| Crystal | Space group | System | Functional | Result |
|---|---|---|---|---|
| monoclinic Ca4SrBa | P2/m, monoclinic | - | r²SCAN | nearest-neighbour spacing d(Ca–Ca) 3.90 Å; nearest-neighbour spacing d(Ba–Ba) 3.97 Å; Sr–Ca nearest-neighbor distance 3.97 Å |
| Fe2Ni5Pt4 | C2/m | - | r²SCAN | rigidity modulus 82.2 GPa; Young modulus 220 GPa; Poisson's ratio 0.34; density 14 g cm⁻³; B 222 GPa; A_U 0.83 |
| monoclinic Rh2FeSe4 | C2/m, monoclinic | at 300 K | r²SCAN | intragranular κ_lat along the a axis (grain size 100 nm) 1.4 W/mK; grain-interior phonon thermal conductivity parallel to b at 100 nm grain size 3.3 W/mK; c-axis lattice thermal conductivity of a single 100 nm grain 2.7 W/mK |
| monoclinic C10H10F6IN2P | C2/m, monoclinic | -0.5% biaxial strain in the (100) plane | HSE06+D3(BJ) | computed smallest direct gap 4.697 eV |
| cubic NiSr2TeO6 | Fm-3m, cubic | - | GW (G0W0 from r²SCAN) | QP renormalization factor Z_VBM 0.74; Z(CBM) 0.82 |
| orthorhombic Ru4Si3 | Pnma, orthorhombic | at 300 K | r²SCAN | cubic anharmonic force as a percentage of the harmonic force at classical thermal displacements 16; % of heat-carrying phonon scattering from 4ph processes 9; tunnelling contribution as a percentage of thermal conductivity 17 |
| LaYCrN4 | P21/m | - | r²SCAN | C11 203 GPa; C12 58.5 GPa; C13 97.1 GPa; C22 139 GPa; C23 70.4 GPa; C33 251 GPa |
| tetragonal RuTaSc | I4/mmm, tetragonal | - | r²SCAN | N(E_F) 0.67 per eV per atom |
| rhombohedral MgCr3S6O24 | R3, rhombohedral | - | r²SCAN+U | first-order pressure coefficient of the electronic gap 2.1 meV/GPa; computed volume deformation potential of the band gap a_V -0.12 eV; computed derivative of the smallest direct gap with respect to ln V -0.40 eV; log-log slope of magnetic moment versus volume 0.21; B 55.0 GPa |
| orthorhombic W17FeS36 | Amm2, orthorhombic | - | r²SCAN+rVV10 | E_form -0.85 eV per atom |
| tetragonal Ni3CoCa2As4 | P-4m2, tetragonal | - | r²SCAN with spin–orbit coupling | spin-only saturation magnetization μ₀M_s 0.13 T |
| monoclinic PuLaBr5 | P2_1/m, monoclinic | - | HSE | computed E_g (direct) 0.67 eV |
| La2O2(O2) | C2/m | - | r²SCAN | computed E_g (direct) 4.21 eV |
| double perovskite OsNd2LiO6 | - | - | r²SCAN shifted to the HSE06 gap | n_∞ 2.21; ε_∞ 4.89; n at 589 nm 2.32; birefringence in the long-wavelength limit 0.083; refractive-index anisotropy at 589 nm 0.135; photon energy at which the direct absorption coefficient reaches 1 μm⁻¹ 2.71 eV |
| tetragonal ZrHfGe2O8 | I-4m2, tetragonal | +3% biaxial strain in the (100) plane, other dimensions held | GGA-PBEsol | lowest zone-center optical phonon frequency (negative if imaginary) 127.0 cm-1; mean clamped-ion dielectric constant 4.553; zero-frequency electronic refractive index (directional average) 2.134 |
| orthorhombic barium monoferrite | Cmc2_1, orthorhombic | element: Fe | PBEsol+U+V (U and V by linear response) | maximum local magnetic moment (PBEsol+U+V) 3.58 Bohr magnetons |